Calculated properties

1. GaTl₃Na₂Br₆ [C2/m]: r²SCAN+rVV10 electron DOS mass m_de 0.66 m_e, conduction band effective density of states N_c at 300 K 1.3e+19 cm^-3, gap to the next-higher conduction band 0.26 eV, hole mass 0.56 m_e, effective hole mass for density of states calculations 1.1 m_e, effective density of states at the valence band edge at 300 K 3e+19 cm^-3
2. InMnLiCl₄ [P2₁/m]: r²SCAN+U+rVV10 band center ε_3p − E_VBM of occupied Cl states -2.55 eV